r2SCAN+rVV10 gives ordered Cd<sub>0.5</sub>Zn<sub>0.5</sub>SnSb<sub>2</sub> (space group Pc) a unit cell volume of 522.9 Å³, a number of atoms in the cell of 16 and a volume per atom of 32.68 Å³.
r2SCAN predicts that Li<sub>4</sub>Sr<sub>3</sub>Si<sub>2</sub>N<sub>6</sub> (space group C2/m) has a unit cell volume (Z = 2) of 365.4 Å³.
r2SCAN+rVV10 predicts that LiBiO<sub>2</sub> (space group Cc) has a unit cell volume of 229.6 Å³ and a number of atoms in the cell of 16.
r2SCAN+rVV10 predicts that Ba15SrTi16O48 (space group Cm) has a unit cell volume of 2045 Å³ and a number of formula units Z of 2.
r2SCAN predicts that BaAg<sub>2</sub>GeS<sub>4</sub> (space group I222) has a unit cell volume of 383.0 Å³ and a number of atoms in the cell of 16.
HSE06 gives Sc<sub>3</sub>HfTiN<sub>4</sub> (space group C2/m) a unit cell volume (36 atoms) of 443.0 Å³.
LAK predicts that BiO(IO<sub>3</sub>) (space group Pca2<sub>1</sub>) has a unit cell volume of 379.2 Å³, a number of formula units Z of 4 and a volume per atom of 15.80 Å³.
r2SCAN+D3 predicts that alpha-Sr<sub>3</sub>(PO<sub>4</sub>)<sub>2</sub> has a unit cell volume (hexagonal axes, 39 atoms) of 492.2 Å³ and a volume per atom of 12.62 Å³.
revPBE gives hexagonal diamond Si a unit cell volume (4 atoms) of 83.05 Å³ and a volume per atom of 20.76 Å³.
rev-vdW-DF2 predicts that CdFeCl<sub>4</sub> (space group C2/m) has a unit cell volume of 273.9 Å³, a number of formula units Z of 2 and a volume per atom of 22.82 Å³.
r2SCAN+U predicts that La<sub>2</sub>MgCoO<sub>6</sub> (space group C2) has a unit cell volume (20 atoms) of 298.2 Å³.
r2SCANh gives FeGaTeO<sub>6</sub> (space group P-31c) a unit cell volume (18 atoms) of 188.1 Å³.
PBE predicts that GdPtZn (space group Pnma) has a unit cell volume (12 atoms) of 242.0 Å³.
PBEsol gives Ti2Ru (space group P-3m1) a unit cell volume of 88.40 Å³ and a number of atoms in the cell of 6.
r2SCAN+rVV10 gives CaNiAl2 (space group Cmcm) a unit cell volume of 294.2 Å³ and a number of atoms in the cell of 16.
PET-OMat-S (machine-learned potential) gives Cu (space group I4/mmm) a unit cell volume (2 atoms) of 23.69 Å³.
PET-MAD-S 1.6 (machine-learned potential) gives V<sub>2</sub>Ru<sub>3</sub>In (space group P4/mmm) a unit cell volume (6 atoms) of 87.81 Å³ and a volume per atom of 14.63 Å³.
PET-OMat-S (machine-learned potential) predicts that NbTiN2 (space group C2) has a unit cell volume (Z = 6) of 248.2 Å³ and a volume per atom of 10.34 Å³.
PBE predicts that VMoN<sub>2</sub> (space group P-3m1) has a unit cell volume of 150.7 Å³ and a number of formula units Z of 4.
vdW-DF-C09 gives Sr<sub>3</sub>VO<sub>4</sub> (space group Pm-3m) a unit cell volume of 121.5 Å³, a number of atoms in the cell of 8 and a volume per atom of 15.19 Å³.
r2SCAN gives Pt<sub>5</sub>Te<sub>4</sub> (space group P2<sub>1</sub>/c) a unit cell volume (18 atoms) of 393.3 Å³.
HSE06 predicts that Tl<sub>2</sub>Ga<sub>2</sub>S<sub>3</sub>Te (space group Pm) (remark: doubtful: it relaxed to a cell whose proportions differ from the given one's by over 8%) has a unit cell volume of 218.9 Å³ and a number of formula units Z of 1.
PET-OMAD-S+D3(BJ) (machine-learned potential) gives BiNbC<sub>2</sub> (space group P6<sub>3</sub>mc) a unit cell volume (8 atoms) of 138.5 Å³ and a volume per atom of 17.31 Å³.
r2SCAN predicts that TiMnAg<sub>6</sub> (space group P4/mmm) has a unit cell volume of 138.7 Å³ and a number of atoms in the cell of 8.
PET-OMat-S (machine-learned potential) gives hexagonal antiperovskite LiBa<sub>3</sub>N a unit cell volume (Z = 2) of 411.8 Å³.
rev-vdW-DF2 gives siderite (FeCO3) (space group R-3c) a unit cell volume (hexagonal axes) of 288.0 Å³ and a number of atoms in the cell of 30.
r2SCAN+U predicts that CaMo<sub>2</sub>O<sub>4</sub> (space group I4<sub>1</sub>/amd) has a unit cell volume (28 atoms) of 357.0 Å³.
r2SCAN+rVV10 gives α-UO<sub>3</sub> (space group P-3m1) a unit cell volume (Z = 1) of 50.68 Å³.
optPBE-vdW predicts that SrCuO2 (space group Cmcm) has a unit cell volume (Z = 4) of 236.7 Å³.
rVV10 predicts that SnMoS4 (space group P-6m2) has a unit cell volume of 124.4 Å³, a number of formula units Z of 1 and a volume per atom of 20.73 Å³.
PET-OMat-S (machine-learned potential) gives Rb<sub>2</sub>Na<sub>2</sub>PCl (space group R-3m) a unit cell volume (hexagonal axes, Z = 3) of 712.1 Å³.
HSE06 predicts that Sr<sub>8</sub>Al<sub>12</sub>PoO<sub>24</sub>Se (space group P-43m) has a unit cell volume of 822.0 Å³ and a number of formula units Z of 1.